- BaAl2Se4 (Ama2): r²SCAN+rVV10 unit cell volume 801.1 Å³, number of atoms in the cell 28
- Sr₂TaCu₃P₄ (P-3m1): r²SCAN+rVV10 volume of the unit cell 391.6 Å³, number of formula units Z 2
- ordered GaSb₀.₂₅As₀.₅P₀.₂₅ (P-42m): DFT (PBE) volume of the conventional unit cell (8 atoms) 195.8 Å³, volume per atom 24.48 Å³
- Cu4MnNiGe2S8 (Amm2): MACE-MPA-0 (machine-learned potential) unit cell volume 596.1 Å³, number of atoms in the cell 32
- HfTiVTe₆ (P3m1): rev-vdW-DF2 volume of the unit cell (9 atoms) 243.2 Å³
- WRuCuNi (Pmmm): MACE-MPA-0 (machine-learned potential) cell volume 52.24 Å³, number of formula units Z 1
- Sr₂H₂BrI (P4mm): HSEsol cell volume V 139.0 Å³, number of formula units Z 1
- NbCr3O8 (Pm): DFT (PBE) unit cell volume (12 atoms) 136.7 Å³
- SrYO₂ (P2/m): r2SCAN meta-GGA unit cell volume (24 atoms) 441.6 Å³
- Si3Te5S (P21/c): r2SCAN meta-GGA unit-cell volume (36 atoms) 1185 Å³
- NiPt3Si8 (Pm-3m): PET-OMAD-S (machine-learned potential) conventional cell volume 182.1 Å³, number of formula units Z 1
- ZrSeTe (Cm): rev-vdW-DF2 cell volume V 666.4 Å³, number of formula units Z 8, volume per atom 27.77 Å³
- Ni₃Hf₇S₁₄ (P-3): r2SCAN meta-GGA volume of the conventional unit cell (Z = 1) 456.7 Å³, volume per atom 19.03 Å³
- HfTiAl6 (P-6m2): DFT (PBEsol) conventional cell volume 129.5 Å³, number of formula units Z 1
- SnSi2 (P6422): DFT (PBEsol) unit-cell volume 183.0 Å³, number of atoms in the cell 9
- MgSO4 (I-4): OFR2 unit cell volume (12 atoms) 192.9 Å³, volume per atom 16.08 Å³